DFT results

1. Mg2Ga2Se4S in P-3m1: r²SCAN and r²SCAN+rVV10 highest polar longitudinal frequency 354 cm-1
2. Y2O2(O2) in C2/m: r2SCAN meta-GGA highest polar longitudinal frequency 595 cm-1